According to r2SCAN+rVV10, PdReCl₆ in C2/m, #12 has an electron density of states mass of 5.0 m_e, an effective density of conduction states at 300 K of 2.8e+20 per cm³, a distance to the next conduction band of its spin of 0.00 eV, a hole mass of 3.2 m_e, a hole density of states mass of 5.8 m_e and an effective density of valence states at 300 K of 3.5e+20 per cm³. At the r2SCAN+rVV10 level, AgH₂Cl₄ in P1̄, #2 shows an electron density of states mass of 11 m_e, an effective density of conduction states at 300 K of 9.1e+20 per cm³, a distance to the next conduction band of its spin of 0.00 eV, a hole mass of 5.6 m_e, a hole density of states mass of 9.5 m_e and an effective density of valence states at 300 K of 7.3e+20 per cm³. At the r2SCAN meta-GGA level, MgCd2WO6 in P21/c shows an electron density of states mass of 1.1 m_e, an effective density of conduction states at 300 K of 2.7e+19 per cm³, a distance to the next conduction band of 0.00 eV, a hole mass of 3.7 m_e, a hole density of states mass of 3.9 m_e and an effective density of valence states at 300 K of 1.9e+20 per cm³. According to r2SCAN meta-GGA, Na₅EuNbP₄ in Cc, #9 has an electron density of states mass of 0.58 m_e, an effective density of conduction states at 300 K of 1.1e+19 per cm³, a distance to the next conduction band of its spin of 0.57 eV, a distance to the conduction bottom of the other spin of 0.25 eV, a hole density of states mass of 17 m_e and an effective density of valence states at 300 K of 1.7e+21 per cm³. At the r2SCAN+U level, TlCu₃Co₄O₁₂ in Im3̄, #204 shows an electron density of states mass of 7.5 m_e, an effective density of conduction states at 300 K of 5.2e+20 per cm³, a distance to the next conduction band of 0.00 eV, a hole mass of 2.3 m_e, a hole density of states mass of 4.9 m_e and an effective density of valence states at 300 K of 2.7e+20 per cm³. At the r2SCAN+U level, Ce₅C₂Cl₉ in P1̄, #2 shows an electron density of states mass of 18 m_e, an effective density of conduction states at 300 K of 2e+21 per cm³, a distance to the next conduction band of its spin of 0.00 eV, a distance to the conduction bottom of the other spin of 0.02 eV, a hole mass of 17 m_e and a hole density of states mass of 11 m_e. According to r2SCAN meta-GGA, Ac₂BrF₅ in Immm, #71 has an electron density of states mass of 0.45 m_e, an effective density of conduction states at 300 K of 7.5e+18 per cm³, a distance to the next conduction band of 1.31 eV, a hole mass of 7.7 m_e, a hole density of states mass of 11 m_e and an effective density of valence states at 300 K of 9.1e+20 per cm³. According to r2SCAN+rVV10, RbLi₃Te₂ in C2/m, #12 has an electron density of states mass of 4.1 m_e, an effective density of conduction states at 300 K of 2.1e+20 per cm³, a distance to the next conduction band of 0.53 eV, a hole mass of 1.1 m_e, a hole density of states mass of 3.7 m_e and an effective density of valence states at 300 K of 1.8e+20 per cm³. At the r2SCAN+U level, iron(III) tellurite in Pnma, #62 shows an electron density of states mass of 5.2 m_e, an effective density of conduction states at 300 K of 3e+20 per cm³, a distance to the next conduction band of its spin of 0.00 eV, a hole mass of 3.1 m_e, a hole density of states mass of 2.7 m_e and an effective density of valence states at 300 K of 1.1e+20 per cm³. According to r2SCAN meta-GGA, BaCoN in Pnma, #62 has an electron density of states mass of 0.39 m_e, an effective density of conduction states at 300 K of 6e+18 per cm³, a distance to the next conduction band of its spin of 0.29 eV, a hole mass of 11 m_e, a hole density of states mass of 9.8 m_e and an effective density of valence states at 300 K of 7.7e+20 per cm³. According to r2SCAN meta-GGA, Li4SnS4 in Pnma has an electron density of states mass of 2.1 m_e, an effective density of conduction states at 300 K of 7.7e+19 per cm³, a distance to the next conduction band of 0.00 eV, a hole mass of 1.2 m_e, a hole density of states mass of 1.6 m_e and an effective density of valence states at 300 K of 5e+19 per cm³. At the r2SCAN+U level, K₂CoWO₂(PO₄)₂ in P4₁2₁2, #92 shows an electron density of states mass of 9.7 m_e, an effective density of conduction states at 300 K of 7.6e+20 per cm³, a distance to the next conduction band of its spin of 0.00 eV, a hole density of states mass of 16 m_e, an effective density of valence states at 300 K of 1.7e+21 per cm³ and a distance to the next valence band of its spin of 0.00 eV. According to r2SCAN+rVV10, C₁₇H₁₃AgClN₃S in P1̄, #2 has an electron density of states mass of 5.8 m_e, an effective density of conduction states at 300 K of 3.5e+20 per cm³, a distance to the next conduction band of 0.02 eV, a hole mass of 14 m_e, a hole density of states mass of 11 m_e and an effective density of valence states at 300 K of 9.5e+20 per cm³. At the r2SCAN+rVV10 level, TlTiSbO₄ in P2₁/m, #11 shows an electron density of states mass of 5.8 m_e, an effective density of conduction states at 300 K of 3.5e+20 per cm³, a distance to the next conduction band of 0.00 eV, a hole mass of 2.7 m_e, a hole density of states mass of 4.9 m_e and an effective density of valence states at 300 K of 2.7e+20 per cm³. According to r2SCAN meta-GGA, calcium nitride in Pbcn, #60 has an electron density of states mass of 0.30 m_e, an effective density of conduction states at 300 K of 4.2e+18 per cm³, a distance to the next conduction band of 1.11 eV, a hole mass of 4.8 m_e, a hole density of states mass of 8.8 m_e and an effective density of valence states at 300 K of 6.6e+20 per cm³. At the r2SCAN meta-GGA level, Ba₂VO₂F₅ in P1̄, #2 shows an electron density of states mass of 23 m_e, an effective density of conduction states at 300 K of 2.9e+21 per cm³, a distance to the next conduction band of 0.00 eV, a hole mass of 31 m_e, a hole density of states mass of 19 m_e and an effective density of valence states at 300 K of 2e+21 per cm³. According to r2SCAN+U, NaCoGaF₆ in P3̄1c, #163 has an electron density of states mass of 5.4 m_e, an effective density of conduction states at 300 K of 3.2e+20 per cm³, a distance to the next conduction band of its spin of 0.00 eV, a distance to the conduction bottom of the other spin of 0.45 eV, a hole density of states mass of 29 m_e and an effective density of valence states at 300 K of 3.9e+21 per cm³. At the r2SCAN+rVV10 level, LiNpSbS4 in Imma shows an electron density of states mass of 8.5 m_e, an effective density of conduction states at 300 K of 6.3e+20 per cm³, a distance to the next conduction band of its spin of 0.00 eV, a hole mass of 0.61 m_e, a hole density of states mass of 0.62 m_e and an effective density of valence states at 300 K of 1.2e+19 per cm³. According to r2SCAN+rVV10, BaHfSe₂S in P4/mmm, #123 has an electron density of states mass of 0.44 m_e, an effective density of conduction states at 300 K of 7.3e+18 per cm³, a distance to the next conduction band of 0.02 eV, a hole mass of 0.83 m_e, a hole density of states mass of 2.0 m_e and an effective density of valence states at 300 K of 6.9e+19 per cm³. According to r2SCAN+rVV10, Cs₃Ag₃Ta₂S₈ in C2, #5 has an electron density of states mass of 1.3 m_e, an effective density of conduction states at 300 K of 3.7e+19 per cm³, a distance to the next conduction band of 0.20 eV, a hole mass of 2.2 m_e, a hole density of states mass of 4.7 m_e and an effective density of valence states at 300 K of 2.6e+20 per cm³. According to r2SCAN+U, SrFeO₂Cl in C2/m, #12 has an electron density of states mass of 14 m_e, an effective density of conduction states at 300 K of 1.4e+21 per cm³, a distance to the next conduction band of its spin of 0.01 eV, a hole mass of 27 m_e, a hole density of states mass of 13 m_e and an effective density of valence states at 300 K of 1.2e+21 per cm³. According to r2SCAN meta-GGA, NaYTe4O10 in P42/nbc has an electron density of states mass of 0.75 m_e, an effective density of conduction states at 300 K of 1.6e+19 per cm³, a distance to the next conduction band of 0.33 eV, a hole mass of 8.5 m_e, a hole density of states mass of 9.0 m_e and an effective density of valence states at 300 K of 6.8e+20 per cm³. At the r2SCAN meta-GGA level, TbPtSb in F4̄3m, #216 shows an electron density of states mass of 0.063 m_e, an effective density of conduction states at 300 K of 4e+17 per cm³, a distance to the next conduction band of 1.12 eV, a hole mass of 0.24 m_e, a hole density of states mass of 0.79 m_e and an effective density of valence states at 300 K of 1.8e+19 per cm³. According to r2SCAN+rVV10, RbZnIF₂ in Cmcm, #63 has an electron density of states mass of 0.48 m_e, an effective density of conduction states at 300 K of 8.3e+18 per cm³, a distance to the next conduction band of 2.09 eV, a hole mass of 2.0 m_e, a hole density of states mass of 4.6 m_e and an effective density of valence states at 300 K of 2.5e+20 per cm³. According to r2SCAN meta-GGA, MnIn₂PuO₈ in Cmmm, #65 has an electron density of states mass of 1.2 m_e, an effective density of conduction states at 300 K of 3.5e+19 per cm³, a distance to the next conduction band of its spin of 0.29 eV, a distance to the conduction bottom of the other spin of 0.78 eV, a hole mass of 1.7 m_e and a hole density of states mass of 1.5 m_e. According to r2SCAN+rVV10, Rb₂SiCl₆ in Fm3̄m, #225 has an electron density of states mass of 0.55 m_e, an effective density of conduction states at 300 K of 1e+19 per cm³, a distance to the next conduction band of 3.14 eV, a hole mass of 2.1 m_e, a hole density of states mass of 7.6 m_e and an effective density of valence states at 300 K of 5.3e+20 per cm³. At the r2SCAN+rVV10 level, Cu₅PdCl₁₂ in P1̄, #2 shows an electron density of states mass of 11 m_e, an effective density of conduction states at 300 K of 9.8e+20 per cm³, a distance to the next conduction band of its spin of 0.07 eV, a hole mass of 46 m_e, a hole density of states mass of 17 m_e and an effective density of valence states at 300 K of 1.8e+21 per cm³. According to r2SCAN+rVV10, CsCaPmBr6 in P-31c has an electron density of states mass of 13 m_e, an effective density of conduction states at 300 K of 1.2e+21 per cm³, a distance to the next conduction band of 0.00 eV, a hole mass of 4.7 m_e, a hole density of states mass of 11 m_e and an effective density of valence states at 300 K of 9.2e+20 per cm³. At the r2SCAN+rVV10 level, RbAgThS3 in Cmcm shows an electron density of states mass of 1.6 m_e, an effective density of conduction states at 300 K of 4.9e+19 per cm³, a distance to the next conduction band of 0.00 eV, a hole mass of 1.8 m_e, a hole density of states mass of 3.5 m_e and an effective density of valence states at 300 K of 1.6e+20 per cm³. According to r2SCAN+rVV10, C₃₂H₂₈N₆NiO₄ in P1̄, #2 has an electron density of states mass of 14 m_e, an effective density of conduction states at 300 K of 1.3e+21 per cm³, a distance to the next conduction band of its spin of 0.11 eV, a distance to the conduction bottom of the other spin of 0.10 eV, a hole density of states mass of 9.3 m_e and an effective density of valence states at 300 K of 7.1e+20 per cm³. At the r2SCAN+rVV10 level, CsTbSnI₆ in P312, #149 shows an electron density of states mass of 3.3 m_e, an effective density of conduction states at 300 K of 1.5e+20 per cm³, a distance to the next conduction band of 0.16 eV, a hole mass of 3.4 m_e, a hole density of states mass of 3.9 m_e and an effective density of valence states at 300 K of 2e+20 per cm³. According to r2SCAN+U, Rb3Mn2Cl4F3 in Imm2 has an electron density of states mass of 0.45 m_e, an effective density of conduction states at 300 K of 7.7e+18 per cm³, a distance to the next conduction band of its spin of 0.52 eV, a hole mass of 13 m_e, a hole density of states mass of 14 m_e and an effective density of valence states at 300 K of 1.4e+21 per cm³.